{"formula": "trigonal CdGe3C2", "sg": "P3m1", "case": "at 5 gigapascals", "xc": "hybrid DFT (HSE06)", "lowest zone-center optical phonon frequency (negative if imaginary) [cm⁻¹]": 60.13}
{"formula": "hexagonal NiLaSb", "sg": "P6_3/mmc", "xc": "r²SCAN+rVV10", "ρ_calc [g/cm3]": 7.52, "energy relative to competing phases [meV/atom]": 44, "cohesive energy (E_coh) [eV atom⁻¹]": 4.95, "DOS at the Fermi level [per eV per atom]": 0.33}
{"formula": "monoclinic K2GeBr4", "sg": "C2/m", "case": "constrained to the K2SnBr4 lattice", "xc": "GW (G0W0@PBEsol)", "computed VBM–CBM gap [eV]": 3.7}
{"formula": "Ti3NiZn2", "sg": "P4/mmm", "xc": "DFT (r2SCAN)", "Im ε_inter at ħω = 0.5 eV": 41, "Im ε_inter at ħω = 0.75 eV": 35, "Im ε_inter at ħω = 1 eV": 33, "Im ε_inter at ħω = 1.25 eV": 32, "Im ε_inter at ħω = 1.5 eV": 25, "Im ε_inter at ħω = 2 eV": 20}
{"formula": "orthorhombic InMnLaO5", "sg": "Pbam", "xc": "r²SCAN+U", "remark": "the magnetic order is undecided", "net magnetization [μB per atom]": 0.4}
{"formula": "tetragonal RuMgBaP", "sg": "P4/nmm", "xc": "r²SCAN+rVV10", "unscreened free-electron (Drude) plasma energy [eV]": 3.77, "smallest principal value of unscreened ħω_p [eV]": 1.31, "lowest plasmon energy [eV]": 9.58, "−ε′/ε″ (633 nm)": 0.23, "solar absorptivity of the opaque material [%]": 47, "daylight transmittance of a 10 nm film [%]": 47}
{"formula": "tetragonal ThSrLi2F8", "sg": "I-4", "xc": "hybrid DFT (HSE06)", "computed minimum direct energy gap [eV]": 9.75, "computed fundamental gap including spin–orbit effects [eV]": 9.58, "computed smallest direct gap including spin–orbit coupling (SOC) [eV]": 9.58}
{"formula": "RbSbS2", "sg": "P-1", "case": "S vacancy, site 2i at 0.33 0.98 0.37, in the growth that favours it most", "xc": "r²SCAN+rVV10 with HSE06 band edges", "remark": "further charges may be stable", "formation energy (charge +2, Fermi level at VBM) [eV]": -0.99, "formation energy (charge +1, Fermi level at VBM) [eV]": -0.13, "formation energy (charge 0, Fermi level at VBM) [eV]": 0.89}
{"formula": "hexagonal MoHfC2", "sg": "P6_3/mmc", "xc": "DFT (r2SCAN)", "formation energy [eV atom⁻¹]": -0.7}
{"formula": "β-Bi2O3", "xc": "r²SCAN+rVV10", "net magnetization [μB per atom]": 0.0}
{"formula": "rhombohedral AcBaPSe", "sg": "R3m", "xc": "r²SCAN+SOC", "valence-band ΔSO [eV]": 0.19, "valence-band spin-splitting energy [meV]": 48, "k-linear spin-splitting coefficient of the valence band [eV Å]": 0.75, "conduction-band spin splitting Δc [meV]": 3, "conduction band spin splitting parameter αc [eV Å]": 0.23}
{"formula": "tetragonal Mg2B24C", "sg": "P-4n2", "xc": "DFT (r2SCAN)", "thermal pressure coefficient along the a axis at room temperature [MPa/K]": 2.3, "b-axis thermal pressure coefficient at room temperature [MPa/K]": 2.3, "thermal pressure slope ∂Pth/∂T along c at room temperature [MPa/K]": 3.0}
{"formula": "TiVRhGa", "sg": "F-43m", "xc": "DFT (r2SCAN)", "Curie point Tc [K]": 618, "magnetic transition temperature (MFA) [K]": 800, "Curie–Weiss temperature [K]": 759, "Dsw [meV Å²]": 452, "exchange stiffness parameter [pJ/m]": 9.4}
{"formula": "orthorhombic Mn2SO5H2", "sg": "Pnma", "xc": "r²SCAN+SOC", "magnetocrystalline anisotropy K [MJ/m³]": 0.15, "magnetocrystalline energy [meV per magnetic atom]": 0.051}
{"formula": "monoclinic Be4MgCaP4", "sg": "P2/m", "xc": "DFT (r2SCAN)", "bulk modulus K [GPa]": 89}
{"formula": "rhombohedral Al4GaNi2", "sg": "R-3m", "xc": "DFT (r2SCAN)", "unscreened free-electron (Drude) plasma energy [eV]": 6.50, "smallest principal value of unscreened ħω_p [eV]": 4.88, "lowest plasmon energy [eV]": 16.10, "−ε′/ε″ (633 nm)": 0.68, "solar absorptivity of the opaque material [%]": 33, "daylight transmittance of a 10 nm film [%]": 39}